First-principles data

NbRuP (F-43m, cubic) | PET-MAD-S 1.6 (machine-learned potential) (remark: without LO-TO splitting) | highest zone-center phonon frequency 278 cm⁻¹
C4H7ClN2Na2O4S (Imma, orthorhombic) | r2SCAN+rVV10 (remark: without LO-TO splitting) | highest zone-center phonon frequency 3572 cm⁻¹
ZrPdAuSn (F-43m, cubic) | PET-MAD-S 1.6 (machine-learned potential) (remark: without LO-TO splitting) | highest zone-center phonon frequency 139 cm⁻¹
Cd5HgSe3Te3 (P3m1, trigonal) | r²SCAN (remark: without LO-TO splitting) | highest zone-center phonon frequency 191 cm⁻¹
PbSi3 (Fmm2, orthorhombic) | PET-OMAD-S (machine-learned potential) (remark: without LO-TO splitting) | highest zone-center phonon frequency 442 cm⁻¹
SrLa2S2H4 (I4/mmm) | r2SCAN+D3(BJ)-ATM (remark: without LO-TO splitting) | highest zone-center phonon frequency 1070 cm⁻¹
In3GaN4 (Cm) | r²SCAN (remark: without LO-TO splitting) | highest zone-center phonon frequency 618 cm⁻¹
germanium dioxide (Pna21, orthorhombic) | r²SCAN (remark: without LO-TO splitting) | highest zone-center phonon frequency 951 cm⁻¹ [expt.: GeO2 (rutile, P42/mnm): highest zone-centre phonon 870 cm⁻¹ (single crystal, B2g, Raman)]
VO (P4/nmm), +2.25% shear strain between [100] and [001] | HSEsol (remark: without LO-TO splitting) | highest zone-center phonon frequency 540 cm⁻¹
Ag3BiTe4 (C2/m) | PBEsol (remark: without LO-TO splitting) | highest zone-center phonon frequency 161 cm⁻¹
ZrWS2Te2 (P3m1, trigonal), at 2 GPa | r2SCAN+rVV10 (remark: without LO-TO splitting) | highest zone-center phonon frequency 380 cm⁻¹
PtS (P42/mmc), +1.5% biaxial strain in the (001) plane | PBEsol (remark: without LO-TO splitting) | highest zone-center phonon frequency 475 cm⁻¹
Sr2ZrTiO6 (I4/m, tetragonal) | r²SCAN (remark: has imaginary modes; without LO-TO splitting) | highest zone-center phonon frequency 819 cm⁻¹
GdPdBi (F-43m) | r2SCAN+rVV10 (remark: without LO-TO splitting) | highest zone-center phonon frequency 138 cm⁻¹
Ta2AlC MAX phase, -1% biaxial strain in the (11-20) plane | r²SCAN (remark: without LO-TO splitting) | highest zone-center phonon frequency 684 cm⁻¹
Co2Pt7 (P-31m, trigonal) | PBEsol (remark: without LO-TO splitting) | highest zone-center phonon frequency 214 cm⁻¹
Pd3Au (I4/mmm, tetragonal) | HISS (remark: doubtful: it relaxed to a cell whose proportions differ from the given one's by over 8%; without LO-TO splitting) | highest zone-center phonon frequency 195 cm⁻¹
ScCu2GaO4 (P-3m1, trigonal), +2.25% biaxial strain in the (0001) plane | PBEsol (remark: without LO-TO splitting) | highest zone-center phonon frequency 737 cm⁻¹
ordered Sn0.5Ge0.2Si0.3 (Imm2, orthorhombic) | PBEsol (remark: without LO-TO splitting) | highest zone-center phonon frequency 395 cm⁻¹
BaSiTeO6 (P-6c2, hexagonal) | PBEsol (remark: without LO-TO splitting) | highest zone-center phonon frequency 789 cm⁻¹
SrZnV2O7 (P21/c) | r²SCAN (remark: without LO-TO splitting) | highest zone-center phonon frequency 964 cm⁻¹
Ta2Hf5 (I4/mmm, tetragonal) | PBEsol (remark: without LO-TO splitting) | highest zone-center phonon frequency 160 cm⁻¹
Cd2HgS2Te (I-4m2, tetragonal) | SevenNet-l3i5 (machine-learned potential) (remark: without LO-TO splitting) | highest zone-center phonon frequency 244 cm⁻¹
RuIrO4 (Pmn21, orthorhombic) | SevenNet-0 (machine-learned potential) (remark: without LO-TO splitting) | highest zone-center phonon frequency 650 cm⁻¹
LaBiO4 (P21/c, monoclinic) | r²SCAN (remark: without LO-TO splitting) | highest zone-center phonon frequency 644 cm⁻¹
BaSr2Mn2Si4O14 (C2) | r2SCAN+U (remark: without LO-TO splitting) | highest zone-center phonon frequency 1032 cm⁻¹
AlP (P63/mmc) | PBEsol (remark: without LO-TO splitting) | highest zone-center phonon frequency 459 cm⁻¹
MgAgP (P4/nmm, tetragonal) | PBEsol (remark: without LO-TO splitting) | highest zone-center phonon frequency 330 cm⁻¹
Cs2KMoBrF5 (I4mm, tetragonal), -1.5% biaxial strain in the (001) plane | CHGNet 0.3.0+D3(BJ) (machine-learned potential) (remark: without LO-TO splitting) | highest zone-center phonon frequency 529 cm⁻¹
Mg2Zn2S3Te (P3m1, trigonal) | HSE06 (remark: without LO-TO splitting) | highest zone-center phonon frequency 400 cm⁻¹
TiSi2O6 (P-31m) | LDA (remark: without LO-TO splitting) | highest zone-center phonon frequency 825 cm⁻¹
TiVRu2Si4 (P4/mmm, tetragonal) | r²SCAN (remark: without LO-TO splitting) | highest zone-center phonon frequency 387 cm⁻¹